α-PbO (P4/nmm), Tl on Pb's site
functional: r²SCAN+rVV10 with HSE06 band edges
remark: further charges may be stable
unpaired-spin count for q = 0: 1
unpaired-spin count for q = -1: 0.00

Sr3Zn2Al2 (Pbcm)
functional: r²SCAN
resistivity–mean free path product along the worst axis: 137 ×10⁻¹⁶ Ω m²

Ca₄Pd₄MgZn (C2/m, no. 12)
functional: GGA-PBEsol
remark: without LO-TO splitting
highest Γ-point phonon frequency: 299 cm^-1

BaSr₃Sb₂O (I4mm, no. 107)
functional: r²SCAN+rVV10 and r²SCAN
Fröhlich α (electrons): 0.960
binding energy of the electron polaron: 23 meV
effective mass of the electron polaron: 0.28 m₀
hole–LO-phonon Fröhlich coupling αh: 1.29
polaron binding energy Ep (holes): 32 meV

Ti₃Ge (Pm3̄n, no. 223)
functional: PET-MAD-S 1.6 (machine-learned potential)
formation energy per atom: -0.45 eV/atom

BiPdIr₂O₆ (Cmmm, no. 65)
functional: r²SCAN
mass per unit volume: 10.89 g/cc
cohesive energy (E_coh): 4.66 eV/atom
total DOS at the Fermi energy: 0.443 per eV per atom

a-Si₀.₅₆Ge₀.₂₄Na₀.₁₅B₀.₀₅O₁.₇₅
functional: r²SCAN with HSE06's shift
remark: a learned potential made the glass
computed Eg (Tauc): 5.525 eV
n (λ = 633 nm): 1.524

BaDy₂NiO₅ (Immm, no. 71)
functional: r²SCAN+U
mh* (∥ a): 0.70 m₀
c-axis hole effective mass: 3.0 m₀
b-axis hole effective mass: 8.2 m₀

Ti₃Ta₂B₆ (Cmmm, no. 65)
functional: r²SCAN
Bader volume averaged over Ti sites: 8.8 Å³
Bader volume averaged over Ta sites: 14.0 Å³
Bader volume averaged over B sites: 9.7 Å³

Cs₂RbVCl₆ (Fm3̄m, no. 225)
functional: r²SCAN+U+rVV10
net magnetic moment μ: 0.20 μ_B/atom

Mo₂SiSe₂S₄ (C2/m, no. 12)
functional: optB86b-vdW
mean atomic volume: 18.9 A^3/atom

La8Ga2Si (C2/m)
functional: r²SCAN
gallium 4p occupation number per atom: 2.1
band center ε_4p − EF of occupied Ga states: -1.33 eV
silicon 3p occupation number per atom: 2.7
band center ε_3p − EF of occupied Si states: -2.09 eV